Calculated properties

| Formula | Symmetry | System | Functional | Remark | Result |
|---|---|---|---|---|---|
| Sc2InSe | R-3m | -3% uniaxial strain along [11-20] | GGA-PBEsol | - | density of electronic states g(E) within roughly 0.2 eV on either side of the Fermi level 0.535 states/eV per atom; avg. Fermi velocity v_F 3.979 10⁵ m/s; strain energy per atom 4.740 meV atom⁻¹; uniaxial stress (+ tensile, − compressive) -2.413 GPa |
| fluorite-type PtSn2 | Fm-3m | - | MACE-MPA-0 (machine-learned potential) | - | lowest q = 0 optical phonon frequency ν_opt (minus sign if imaginary) 108.9 1/cm |
| UFr2Se3 | Cmcm, no. 63 | - | r2SCAN+rVV10 shifted to the HSE06 gap | - | refractive index for 589 nm light polarised parallel to the a-axis 2.02; refractive index at 589 nm for light polarized along b 2.10; real part of the refractive index for E ∥ c at 589 nm 2.14 |
| MoHf2VC4 | Pmmm, no. 47 | - | DFT-LDA | doubtful: it includes the strain energy of another functional's geometry | formation energy -0.52 eV/atom |